Calculated properties

TaRuTe$_{4}$ in Pmn2$_{1}$; r2SCAN+rVV10; C$_{44}$: 5.6 GPa; C$_{55}$: 21.5 GPa; C$_{66}$: 29.9 GPa
Cr$_{2}$AsTe$_{6}$ in P$\bar{3}$1m; PBEsol; calculated band gap E$_{g}$: 0.00 eV